Crystal  Space group  Case  Functional  Remark  Result
CsRb₂AsBr₆  #14  -  r²SCAN+rVV10  -  electrons per atom (filled shells, As 4p) 2.3; electrons per atom (filled shells, Br 4p) 5.5; band centre from the valence band top (filled shells, Br 4p) -1.29 eV
CaGe(BO3)2  R-3  -  DFT (r2SCAN)  -  magnetic moment 0.00 μB/atom
ErFe₄Al₈  #139  -  DFT (r2SCAN)  4f moments left out  log moment slope with log volume 1.54; hydrostatic bulk modulus 120 GPa
Cs₃Tl(SeO₃)₂  #164  -  r²SCAN + spin-orbit coupling  -  valence spin splitting 0.00 meV; valence spin splitting coefficient α 0.00 eV Å; conduction split off energy 0.66 eV; conduction spin splitting 0.00 meV; conduction spin splitting coefficient α 0.00 eV Å
La2NiSi  P21/m  -  DFT (r2SCAN)  -  bulk modulus 48 GPa
amorphous Si64B29Al7 oxynitride with 64% N  -  -  r²SCAN+rVV10  a learned potential made the glass  longitudinal speed of sound 8.58 km/s; transverse speed of sound 4.99 km/s
clinopyroxene CaZnGe2O6  C2/c  holes  r²SCAN + spin-orbit coupling  The holes are so heavy that they may hop rather than move in bands, which the calculation assumes  Seebeck coefficient at 900 K (doping 1e+18 per cm³) 860 μV/K; Seebeck coefficient at 900 K (doping 1e+19 per cm³) 662 μV/K; Seebeck coefficient at 900 K (doping 1e+20 per cm³) 463 μV/K; Seebeck coefficient at 900 K (doping 1e+21 per cm³) 266 μV/K
BaAgVS₄  #11  -  r²SCAN + spin-orbit coupling  The undoped crystal's own electrons and holes change the coefficient by 10 μV/K or more up to 10¹⁸ per cm³ at 900 K, and the second set's often at heavier doping and lower temperature too. Those values hang on the gap, and on giving electrons and holes the same relaxation time. r2SCAN usually makes a gap too narrow  undoped conductivity over relaxation time (600 K) 0.00014 ×10¹⁸ per Ω m s; undoped conductivity over relaxation time (900 K) 0.0092 ×10¹⁸ per Ω m s